Computed values

When La2SeF4 in R-3m is calculated with r²SCAN, the pressure dependence of the mean index of refraction d⟨n⟩/dP is 1.77 10⁻³ per GPa, the largest stress-optical coefficient is 8.6 per TPa, the largest longitudinal-mode acousto-optic figure of merit is 1.69 10⁻¹⁵ s³/kg and the maximum n⁷p²/(ρv) for Brillouin scattering is 42.2 10⁻⁹ m² s/kg. When LuBi2O4I in P4/mmm is calculated with r²SCAN, the pressure dependence of the mean index of refraction d⟨n⟩/dP is 8.76 10⁻³ per GPa, the largest stress-optical coefficient is 17.92 per TPa and the largest longitudinal-mode acousto-optic figure of merit is 18.7 10⁻¹⁵ s³/kg. We ran r2SCAN+rVV10 on ordered CsBr0.5Cl2.5 in Pmc21 and found that its pressure dependence of the mean index of refraction d⟨n⟩/dP is 53.84 10⁻³ per GPa, its largest longitudinal-mode acousto-optic figure of merit is 134.25 10⁻¹⁵ s³/kg and its maximum n⁷p²/(ρv) for Brillouin scattering is 1629.5 10⁻⁹ m² s/kg.